Simulation summary

BiGa₂SbO₈ in Cmmm, orthorhombic by DFT (r2SCAN) → field gradient Vzz (Bi) 29.3 ×10²¹ V/m², field gradient's asymmetry (Bi) 0.84, quadrupole coupling size (Bi) 299 MHz, highest NQR line (Bi) 46.8 MHz, field gradient Vzz (Ga) -3.32 ×10²¹ V/m², field gradient's asymmetry (Ga) 0.20
YAgTe2 in P-421m, Zr on Y's site by r²SCAN+rVV10 with HSE06 band edges → zero phonon line (hole capture at charge 0) 0.77 eV, relaxation energy (hole capture at charge 0) 0.17 eV, mean phonon energy (hole capture at charge 0) 17 meV, lower bound on the Huang Rhys factor (hole capture at charge 0) 9.7, classical barrier to nonradiative capture (hole capture at charge 0) 0.54 eV, emission peak if radiative (hole capture at charge 0) 0.60 eV
C16H17BrClNO2 in P-1 by r²SCAN+rVV10 → quadrupole coupling size (Br) 535 MHz, highest NQR line (Br) 268 MHz, field gradient Vzz (Cl) 35.3 ×10²¹ V/m², field gradient's asymmetry (Cl) 0.06, quadrupole coupling size (Cl) 69.6 MHz, highest NQR line (Cl) 34.8 MHz
CuZnAlSe3 in C2221 by DFT (r2SCAN) → net moment 0.0 μB/atom
zinc-blende GaP in F-43m, Si on Ga's site next to a vacancy of P by DFT (r2SCAN) (remark: Si_Ga–v_P can rearrange into a lower defect; v_P can rearrange into a lower defect) → binding energy (positive if they attract) (Si_Ga(+1) + v_P(+1) → Si_Ga–v_P(+2)) -0.23 eV, binding energy (positive if they attract) (Si_Ga(+1) + v_P(-1) → Si_Ga–v_P(0)) 0.38 eV, binding energy (positive if they attract) (Si_Ga(+1) + v_P(-2) → Si_Ga–v_P(-1)) 0.95 eV
rock-salt ZrN in Fm-3m by r²SCAN, harmonic → top of the phonon spectrum by r2SCAN 508 cm⁻¹, lowest phonon among the waves that double the cell (negative if imaginary) by r2SCAN 157 cm⁻¹, ratio of the lowest phonon gap's upper edge to its lower by r2SCAN (1 if there is no gap) 1.903
BaNiGa4 in Pmma by DFT (r2SCAN) → mean interband ε2 from 800 to 2500 nm 30
CH₃NdO₇S in P4₃, tetragonal by r²SCAN+rVV10 shifted to the HSE06 gap → refractive index at long wavelengths 1.66, electronic permittivity 2.75, refractive index at 589 nm 1.67, birefringence at long wavelengths 0.021, birefringence at 589 nm 0.023, Abbe number 67
Co(0001) on LaGaO3(100) (orthorhombic perovskite structure) by r²SCAN+rVV10 → spacing 1.30 Å
Ag₆TeO₆ in R-3, rhombohedral by DFT (r2SCAN) → bulk over shear modulus 4.25, longitudinal sound speed 3.42 km/s, transverse sound speed 1.45 km/s, mean sound speed 1.64 km/s, Debye temperature 201 K, minimum lattice thermal conductivity 0.60 W/(m K)
antiperovskite La₃InO by DFT (r2SCAN) → product of λ and the phonons' mean square energy in r2SCAN, with any correction for spin-orbit coupling 102 meV², logarithmic mean energy of the phonons that couple in r2SCAN, with any correction for spin-orbit coupling 13.1 meV, thermodynamic critical field at 0 K 0 mT
Ag₃PSe₄ in I-42m, tetragonal by r²SCAN with spin–orbit coupling (remark: The undoped crystal's own electrons and holes change the coefficient by 10 μV/K or more up to 10¹⁸ per cm³ at 600 K and up to 10¹⁹ at 900 K, and the second set's often at heavier doping and lower temperature too. Those values, of which some even have their sign reversed, hang on the gap, and on giving electrons and holes the same relaxation time. r2SCAN usually makes a gap too narrow. HSE06 gives these bands a gap of 1.29 eV) → undoped Seebeck coefficient with scattering by density of states (600 K) -475 μV/K, undoped Seebeck coefficient with scattering by density of states (900 K) -291 μV/K